DFT results

Pt6GaSb (P4/mmm); r2SCAN meta-GGA; E$_f$: -0.33 eV atom⁻¹
La$_2$Pd$_3$Zn$_6$ (#189); r2SCAN meta-GGA; ε$_2$^inter(3 eV): 9.2; ε$_2$^inter(5 eV): 4.7
zinc-blende ZnTe, ($\mathrm{Va_{Te}}$ + $\mathrm{N_{Te}}$) complex; HSE06 hybrid DFT (remark: N_Te–v_Te can rearrange into a lower defect; v_Te can rearrange into a lower defect); binding energy E$_b$ for $\mathrm{N_{Te}}^{-}$ + $\mathrm{Va_{Te}}^{2+}$ ⇌ ($\mathrm{N_{Te}}$–$\mathrm{Va_{Te}}$)$^{+}$ (positive means attraction): 0.82 eV
CoPdNi4 (C2/m); EAM (force field); arithmetic mean of the Voigt and Reuss shear moduli: 65.34 GPa; Hill-averaged Young's modulus: 173.4 GPa; ν$_H$: 0.327; speed of sound (longitudinal, polycrystalline): 5.178 km/s; aggregate shear-wave velocity V$_S$: 2.626 km/s; θ$_D$ from elastic constants: 386.1 K
BaCu$_2$Te$_2$ (#139); r2SCAN+rVV10; basal-plane hole effective mass: 1.4 m₀; effective mass of holes in the c direction: 0.19 m₀
CoMoC$_2$O$_4$N$_2$H$_8$ (#14); r2SCAN+rVV10; E$_f$: -0.79 eV atom⁻¹
VAu (#12); r2SCAN meta-GGA; ρλ along the worst axis: 18.4 ×10⁻¹⁶ Ω m²
ErAu$_2$Sn (#139); HSE12s; density of states N(E) averaged over approximately E$_F$ ± 0.4 eV: 0.288 states/eV per atom; spin polarization ratio near the Fermi energy: 1.82 %; maximum spin magnetic moment on a single atom: 3.042 μB
BaTm$_2$NiO$_5$ (#62); r2SCAN+U; average Bader volume of Ba: 22.0 Å³; average Bader volume of Tm: 11.8 Å³; average Bader volume of Ni: 9.4 Å³; average Bader volume of O: 12.6 Å³
Ga$_4$SiO$_8$ (#12), $\mathrm{N_{O}}$, crystallographic site 4i, (x, y, z) = (0.35, 0, 0.54); HSE06 hybrid DFT; E(-/0) - E$_{VBM}$: 1.57 eV; E$_{CBM}$ - E(-/0): 3.03 eV
Mg$_2$Ge$_3$O$_8$ (#12), valence-band holes; HSE06+SOC; Seebeck coefficient at 600 K and a carrier concentration of 1e+18 cm⁻³: 853 uV/K; Seebeck coefficient at 600 K and a carrier concentration of 1e+19 cm⁻³: 655 uV/K; Seebeck coefficient at 600 K and a carrier concentration of 1e+20 cm⁻³: 457 uV/K; Seebeck coefficient at 600 K and a carrier concentration of 1e+21 cm⁻³: 260 uV/K
WV2C2 (R-3m); DFT (PBEsol); lowest zone-center optical phonon frequency (negative if imaginary): 174.2 1/cm
La4Ir3 (C2/m); r2SCAN meta-GGA; DOS at the Fermi level: 0.62 per eV per atom
Rb$_6$AuI$_2$Cl$_3$ (#12); r2SCAN+rVV10; rubidium 4p occupation number per atom: 6.0; band center ε_4p − E$_{VBM}$ of occupied Rb states: -9.85 eV; gold 5d occupation number per atom: 10; band center ε_5d − E$_{VBM}$ of occupied Au states: -1.00 eV; iodine 5p occupation number per atom: 5.7; band center ε_5p − E$_{VBM}$ of occupied I states: -0.95 eV
MgCuAl (Fmmm); r2SCAN meta-GGA; DOS at the Fermi level: 0.25 per eV per atom
AuSnS$_2$ (#166); r2SCAN+rVV10; ε$_2$^inter(3 eV): 4.2; ε$_2$^inter(5 eV): 12
CaSn$_2$Br$_6$ (#12); r2SCAN+rVV10; single-crystal elastic constant C46: 7.7 GPa
Hf$_2$N$_2$O (#139); r2SCAN meta-GGA (remark: doubtful: two programs disagree under PBEsol); mean atomic volume: 17.1 A^3/atom
CaZnGa (#194); r2SCAN meta-GGA; ρλ along the worst axis: 24.6 ×10⁻¹⁶ Ω m²
K$_2$Zn$_3$O$_4$ (#15); r2SCAN meta-GGA; maximum polar LO phonon wavenumber: 611 1/cm
SrLa$_2$Te$_4$ (#63); r2SCAN+rVV10; E above hull: 75 meV atom⁻¹; atomization energy per atom: 4.77 eV atom⁻¹; crystallographic density D$_x$: 5.46 g cm⁻³; spin-orbit-corrected formation energy per atom: -1.849 eV atom⁻¹
Ca$_3$Cd$_3$CoO$_8$ (#166); r2SCAN+U; electric field gradient V$_{zz}$ at Co: 14.1 ×10²¹ V/m²; EFG asymmetry parameter η at the Co site: 0.00; size of the Co NMR quadrupolar coupling C$_Q$: 143 MHz; position of the highest-frequency peak in the cobalt NQR spectrum: 30.7 MHz
lanthanum(III) hypophosphite (#2), 300 K; r2SCAN meta-GGA; frequency at 50% cumulative lattice thermal conductivity for 100 nm grains: 42 1/cm
Ta4Cr2Al3C3 (C2/c); r2SCAN meta-GGA; mean atomic volume: 13.5 A^3/atom
La$_4$Ni$_3$Pt (#25); r2SCAN meta-GGA; La 5d projected DOS at the Fermi level (states/eV per La atom): 0.87; La 4f projected DOS at the Fermi level (states/eV per La atom): 0.086; Ni 3d projected DOS at the Fermi level (states/eV per Ni atom): 0.29; Pt 5d projected DOS at the Fermi level (states/eV per Pt atom): 0.12
Zr$_9$Nb$_4$O$_3$ (#194); r2SCAN meta-GGA; E$_f$: -1.14 eV atom⁻¹
Y2NaAgS4 (Pm); DFT-LDA; mean atomic volume: 21.8 A^3/atom
K$_2$AcNpSe$_4$ (#10); r2SCAN+rVV10 shifted to the HSE06 gap; long-wavelength index of refraction: 2.25; electronic dielectric constant: 5.06; refractive index at 589 nm: 2.57; long-wavelength birefringence: 0.231; Δn(589 nm): 0.768; photon energy hν at the 1 per micron onset of direct absorption: 2.10 eV
YAlSe$_3$ (#6); r2SCAN+rVV10; splitting of the top two valence bands: 0.27 eV
BaF$_3$ (#11); r2SCAN meta-GGA; net spin moment: 0.25 Bohr magnetons per atom
TiAgIn (#12); DFT (PBEsol); density of states N(E) averaged over approximately E$_F$ ± 0.2 eV: 0.766 states/eV per atom; spin polarization ratio near the Fermi energy: -13.20 %; arithmetic mean of the Voigt and Reuss shear moduli: 41.62 GPa; Hill-averaged Young's modulus: 110.5 GPa; maximum spin magnetic moment on a single atom: 0.291 μB; ν$_H$: 0.327
iridium(III) fluoride (#167), $\mathrm{H_{i}}$, growth conditions giving the lowest defect formation energy; r2SCAN with HSE06 band edges; defect formation energy of the +1 charge state for E$_F$ at the valence band edge: 1.31 eV; defect formation energy of the -1 charge state for E$_F$ at the valence band edge: 4.36 eV